First-principles data

Task: estimate the r²SCAN result for the (101) surface of PrCo2P2 in I4/mmm (ending in P over Co).
Answer: vacuum work function 4.7 eV

Task: estimate the r²SCAN result for triclinic Ag<sub>2</sub>PdMo in P-1.
Answer: magnetic moment 0.0 Bohr magnetons per atom